First-principles data

compound & space group & case & functional & remark & result & measured \\
\hline
W3Ta & Pmm2 & - & GAM & doubtful & density of states within about 0.2 eV of the Fermi level 0.695 states/eV per atom & - \\
UNpN$_{2}$ & R$\bar{3}$m & - & r2SCAN meta-GGA & - & volume 14.7 Å³/atom & - \\
RbAg3F6 & Cmmm & - & SevenNet-l3i5 (machine-learned potential) & - & volume 18.1 Å³/atom & - \\
CsRbTl$_{2}$Hg$_{2}$S$_{4}$ & P2 & - & HSE06 hybrid DFT & - & volume 38.7 Å³/atom & - \\
Zn$_{4}$STe$_{3}$ & R3m & - & r2SCAN meta-GGA & - & energy of formation -0.62 eV/atom & - \\
La$_{2}$Rh$_{2}$Al & Cmce & - & r2SCAN meta-GGA & - & field gradient Vzz (Al) 3.22 ×10²¹ V/m²; field gradient's asymmetry (Al) 0.81; quadrupole coupling size (Al) 11.4 MHz; highest NQR line (Al) 3.12 MHz & - \\
Ca$_{3}$Pt$_{2}$ & R$\bar{3}$ & - & r2SCAN meta-GGA & - & plasma frequency 2.50 eV; rms Fermi velocity 4.03 ×10⁵ m/s; resistivity times mean free path 33.5 ×10⁻¹⁶ Ω m²; lowest plasma frequency 2.28 eV; highest plasma frequency 2.88 eV; resistivity times mean free path along best axis 26.9 ×10⁻¹⁶ Ω m² & - \\
C5H9CdClN2S3 & P-1 & - & r2SCAN+rVV10 & - & field gradient Vzz (Cd) 2.78 ×10²¹ V/m²; field gradient's asymmetry (Cd) 0.80; field gradient Vzz (Cl) -6.39 ×10²¹ V/m²; field gradient's asymmetry (Cl) 0.38; quadrupole coupling size (Cl) 12.6 MHz; highest NQR line (Cl) 6.46 MHz & - \\
K$_{3}$(CO$_{3}$)F & R$\bar{3}$c & V$_{\mathrm{F}}$ defect & r2SCAN with HSE06 band edges & - & transition level above valence band (+1/0) 3.83 eV; transition level below conduction band (+1/0) 2.04 eV; transition level above valence band (0/-1) 5.77 eV; transition level below conduction band (0/-1) 0.10 eV & - \\
NaInF$_{3}$ & C2/m & - & r2SCAN shifted to the HSE06 gap & - & refractive index at long wavelengths 1.58; electronic permittivity 2.48; refractive index at 589 nm 1.61; birefringence at long wavelengths 0.120; birefringence at 589 nm 0.147; Abbe number 25 & - \\
Rb4N2Br3 & C2/c & - & r2SCAN+rVV10 & - & field gradient Vzz (N) 9.81 ×10²¹ V/m²; field gradient's asymmetry (N) 0.01; quadrupole coupling size (N) 4.85 MHz; highest NQR line (N) 3.65 MHz & - \\
orthorhombic BeSiN2 & Pna21 & - & HSE06 hybrid DFT & - & theoretical widest gap near the Fermi level 6.518 eV; theoretical gap between filled and empty levels 6.518 eV & - \\
Na$_{2}$YScO$_{4}$ & P2/m & - & HSE06 hybrid DFT & - & theoretical band gap 5.82 eV & - \\
NpPt$_{5}$Si & P4/mmm & - & r2SCAN meta-GGA & - & theoretical band gap with spin-orbit coupling 0.00 eV & - \\
Ag2CdGeSe3Te & Cm & +1% uniaxial strain along [100], other dimensions held & MACE-MPA-0+D3(BJ) (machine-learned potential) & - & energy relative to the unstrained cell 0.534 meV/atom; uniaxial stress, positive in tension 0.620 GPa & - \\
HgPbS$_{2}$ & P$\bar{4}$m2 & - & PBE0 & - & volume 30.6 Å³/atom & - \\
Al$_{2}$GeBr$_{8}$ & C2/m & - & r2SCAN+rVV10 & - & highest phonon frequency 461 cm-1; highest longitudinal phonon frequency at gamma 459 cm-1; mean phonon frequency 144 cm-1; Debye temperature of the mean phonon frequency 276 K; widest phonon gap 146 cm-1; zero point energy 26.7 meV/atom & - \\
Zn$_{2}$Ga$_{3}$Al$_{2}$ & Immm & - & r2SCAN meta-GGA & - & interband ε2 (3 eV) 11; interband ε2 (5 eV) 2.1 & - \\
BGO (Bi$_{4}$Ge$_{3}$O$_{12}$) & - & - & HSE06+D3 & - & isotropic shear modulus 48.0 GPa; isotropic Young's modulus 115 GPa; isotropic Poisson's ratio 0.192; elastic constant C11 130 GPa; elastic constant C12 28.0 GPa; elastic constant C13 28.0 GPa & C11 = 115.8 GPa (single crystal, 298 K), C12 = 27 GPa (single crystal, 298 K) \\
CsCd$_{4}$P$_{2}$As & P4/mmm & - & r2SCAN meta-GGA & without LO-TO splitting & top optical phonon 258 cm-1 & - \\
TbCu2Al3 & P6/mmm & - & HISS & - & theoretical band gap 0.00 eV & - \\
Cd$_{2}$Ru(CN)$_{6}$ & P$\bar{3}$1m & negative charge carriers (e⁻) & HSE06 + spin-orbit coupling & - & highest power factor over relaxation time (300 K) 8.9 ×10¹⁰ W/(m K² s); highest power factor over relaxation time (600 K) 20 ×10¹⁰ W/(m K² s); highest power factor over relaxation time (900 K) 31 ×10¹⁰ W/(m K² s) & - \\
Sr$_{2}$RhPt$_{3}$Ge$_{4}$ & P$\bar{4}$m2 & - & r2SCAN meta-GGA & - & mean Bader basin volume (Sr) 17.4 Å³; mean Bader basin volume (Rh) 20.1 Å³; mean Bader basin volume (Pt) 24.3 Å³; mean Bader basin volume (Ge) 16.4 Å³ & - \\
C2/m Ni3Sn4(100) on R-3m NaRhO2(0001) & - & - & r2SCAN+rVV10 & - & shortest distance across 1.91 Å & - \\